Crystal; Symmetry; Theory; Remark; Result
GdFeO3-type RhBiO3; -; r2SCAN+rVV10; -; atomic volume 12.1 Å^3/atom
Sc5SbSe5; C2/m, monoclinic; DFT-r2SCAN; -; "perceptual lightness L* 59; a* (CIELAB colour) -2; CIE b* -7; CIELAB chroma 7"
glassy Ge29Si37Te34; -; r2SCAN with HSE06's shift; a learned potential made the glass; refractive index (1550 nm) 4.175
C5H3NO3S; Pna21, orthorhombic; r2SCAN+rVV10 shifted to the HSE06 gap; -; "n(0) 1.91; clamped-ion dielectric permittivity ε(∞) 3.64; refractive index at a wavelength of 589 nm 2.00; Δn(λ → ∞) 0.397; birefringence (λ = 589 nm) 0.512; νd 11"